Simulation summary

r2SCAN run on Sr3O5C [I4/mcm] finished: ⟨q_Bader⟩(Sr) = 1.59 e, ⟨q_Bader⟩(C) = 2.06 e, ⟨q_Bader⟩(O) = -1.37 e
r2SCAN run on Li2DyTmSe4 (lithium dysprosium thulium selenide) [P2/m] finished: ⟨q_Bader⟩(Li) = 0.91 e, ⟨q_Bader⟩(Dy) = 1.88 e, ⟨q_Bader⟩(Tm) = 1.91 e, ⟨q_Bader⟩(Se) = -1.40 e
r2SCAN run on Mg8Pt2Ag [Imm2] finished: ⟨q_Bader⟩(Mg) = 1.46 e, ⟨q_Bader⟩(Pt) = -4.21 e, ⟨q_Bader⟩(Ag) = -3.27 e
r2SCAN run on Pd3Pt4Sb (palladium platinum antimonide) [I4/mmm] finished: ⟨q_Bader⟩(Pd) = 0.05 e, ⟨q_Bader⟩(Pt) = -0.29 e, ⟨q_Bader⟩(Sb) = 1.01 e
r2SCAN run on La2RhAgAu [P21/m] finished: ⟨q_Bader⟩(La) = 1.41 e, ⟨q_Bader⟩(Rh) = -1.18 e, ⟨q_Bader⟩(Ag) = -0.38 e, ⟨q_Bader⟩(Au) = -1.25 e
r2SCAN+U run on TlNp2F8 (thallium neptunium fluoride) [C2/m] finished: ⟨q_Bader⟩(Tl) = 0.92 e, ⟨q_Bader⟩(Np) = 2.65 e, ⟨q_Bader⟩(F) = -0.78 e
r2SCAN+rVV10 run on Mg2SiSe4 [I-42m] finished: ⟨q_Bader⟩(Mg) = 1.65 e, ⟨q_Bader⟩(Si) = 2.27 e, ⟨q_Bader⟩(Se) = -1.39 e
r2SCAN run on Zr-Ni compound Zr3Ni5 [P4/mmm] finished: ⟨q_Bader⟩(Zr) = 1.46 e, ⟨q_Bader⟩(Ni) = -0.88 e
r2SCAN run on Li3AmS3 (lithium americium sulfide) [R-3] finished: ⟨q_Bader⟩(Li) = 0.88 e, ⟨q_Bader⟩(Am) = 1.74 e, ⟨q_Bader⟩(S) = -1.46 e
r2SCAN run on HfZrIn [I4mm] finished: ⟨q_Bader⟩(Hf) = 0.29 e, ⟨q_Bader⟩(Zr) = 0.84 e, ⟨q_Bader⟩(In) = -1.13 e
r2SCAN run on Ir5In2B4 [Cm] finished: ⟨q_Bader⟩(Ir) = -0.57 e, ⟨q_Bader⟩(In) = 1.02 e, ⟨q_Bader⟩(B) = 0.20 e
r2SCAN+U run on KGeWO5 [C2/c] finished: ⟨q_Bader⟩(K) = 0.86 e, ⟨q_Bader⟩(Ge) = 2.48 e, ⟨q_Bader⟩(W) = 2.96 e, ⟨q_Bader⟩(O) = -1.26 e
r2SCAN run on W-Al compound W3Al [Pm-3n] finished: ⟨q_Bader⟩(W) = -0.57 e, ⟨q_Bader⟩(Al) = 1.70 e
r2SCAN+U run on Ti3O5 (titanium oxide) [P1] finished: ⟨q_Bader⟩(Ti) = 2.17 e, ⟨q_Bader⟩(O) = -1.30 e
r2SCAN run on CuZn3 [Pmmn] finished: ⟨q_Bader⟩(Cu) = -0.21 e, ⟨q_Bader⟩(Zn) = 0.07 e
r2SCAN run on Cu-Ga-Al compound Cu6Ga2Al [C2/m] finished: ⟨q_Bader⟩(Cu) = -0.26 e, ⟨q_Bader⟩(Ga) = 0.05 e, ⟨q_Bader⟩(Al) = 1.47 e
r2SCAN run on Ti(SeO3)2 [P21/c] finished: ⟨q_Bader⟩(Ti) = 2.41 e, ⟨q_Bader⟩(Se) = 2.17 e, ⟨q_Bader⟩(O) = -1.13 e
r2SCAN run on Cs2KSnF8 (cesium potassium tin fluoride) [P2/m] finished: ⟨q_Bader⟩(Cs) = 0.94 e, ⟨q_Bader⟩(K) = 0.92 e, ⟨q_Bader⟩(Sn) = 2.83 e, ⟨q_Bader⟩(F) = -0.70 e
r2SCAN run on Pd8Si2Se [C2/m] finished: ⟨q_Bader⟩(Pd) = -0.22 e, ⟨q_Bader⟩(Si) = 1.00 e, ⟨q_Bader⟩(Se) = -0.22 e
r2SCAN run on YRu4P2 [P42/mnm] finished: ⟨q_Bader⟩(Y) = 1.75 e, ⟨q_Bader⟩(Ru) = -0.13 e, ⟨q_Bader⟩(P) = -0.63 e
r2SCAN+U run on Ca2FeVO6 [P21/c] finished: ⟨q_Bader⟩(Ca) = 1.61 e, ⟨q_Bader⟩(Fe) = 1.93 e, ⟨q_Bader⟩(V) = 2.39 e, ⟨q_Bader⟩(O) = -1.26 e
r2SCAN+rVV10 run on NaSr2PuTe4 (sodium strontium plutonium telluride) [P2/m] finished: ⟨q_Bader⟩(Na) = 0.85 e, ⟨q_Bader⟩(Sr) = 1.47 e, ⟨q_Bader⟩(Pu) = 1.64 e, ⟨q_Bader⟩(Te) = -1.36 e
r2SCAN+U run on BaTbMn2O6 (barium terbium manganese oxide) [P21/c] finished: ⟨q_Bader⟩(Ba) = 1.56 e, ⟨q_Bader⟩(Tb) = 2.22 e, ⟨q_Bader⟩(Mn) = 1.89 e, ⟨q_Bader⟩(O) = -1.26 e
r2SCAN run on Sr3Ga2Si4 (strontium gallium silicide) [C2/m] finished: ⟨q_Bader⟩(Sr) = 1.34 e, ⟨q_Bader⟩(Ga) = -0.05 e, ⟨q_Bader⟩(Si) = -0.98 e
r2SCAN+U+rVV10 run on NaFeI4 (sodium iron iodide) [I-4] finished: ⟨q_Bader⟩(Na) = 0.86 e, ⟨q_Bader⟩(Fe) = 1.15 e, ⟨q_Bader⟩(I) = -0.50 e
r2SCAN run on Bi2YSbO8 [Cmmm] finished: ⟨q_Bader⟩(Y) = 2.30 e, ⟨q_Bader⟩(Bi) = 2.28 e, ⟨q_Bader⟩(Sb) = 3.04 e, ⟨q_Bader⟩(O) = -1.24 e
r2SCAN+U run on BaCu2P2O8 [P-1] finished: ⟨q_Bader⟩(Ba) = 1.71 e, ⟨q_Bader⟩(Cu) = 1.29 e, ⟨q_Bader⟩(P) = 3.85 e, ⟨q_Bader⟩(O) = -1.50 e
r2SCAN+U run on MgNiNpO6 [C2/c] finished: ⟨q_Bader⟩(Mg) = 1.78 e, ⟨q_Bader⟩(Ni) = 1.45 e, ⟨q_Bader⟩(Np) = 2.94 e, ⟨q_Bader⟩(O) = -1.03 e
r2SCAN run on Ti-Rh-Zn compound Ti6Rh5Zn [C2/m] finished: ⟨q_Bader⟩(Ti) = 1.36 e, ⟨q_Bader⟩(Rh) = -1.53 e, ⟨q_Bader⟩(Zn) = -0.53 e
r2SCAN run on Rb2LiAlH6 (rubidium lithium aluminum hydride) [P-3m1] finished: ⟨q_Bader⟩(Rb) = 0.81 e, ⟨q_Bader⟩(Li) = 0.87 e, ⟨q_Bader⟩(Al) = 2.34 e, ⟨q_Bader⟩(H) = -0.81 e
r2SCAN run on Ba2RhCu [Amm2] finished: ⟨q_Bader⟩(Ba) = 1.05 e, ⟨q_Bader⟩(Rh) = -1.37 e, ⟨q_Bader⟩(Cu) = -0.73 e
r2SCAN run on ZnGeF6 [Fm-3m] finished: ⟨q_Bader⟩(Zn) = 1.61 e, ⟨q_Bader⟩(Ge) = 2.85 e, ⟨q_Bader⟩(F) = -0.74 e